Simulation summary

AgRh2S4 (Fd-3m) by r2SCAN => real part of the dielectric constant at a wavelength of 633 nm 11, imaginary permittivity ε″ at 633 nm 9.7